DFT results

Q: What does DFT (PBEsol) give for Ga5As3Se3 [Pmm2]?
A: The unit cell volume is 260.8 Å³ and the number of atoms in the cell is 11.

Task: estimate the rev-vdW-DF2 result for Ge2BiGaSe5 [P3m1].
Answer: unit cell volume (Z = 1) 216.3 Å³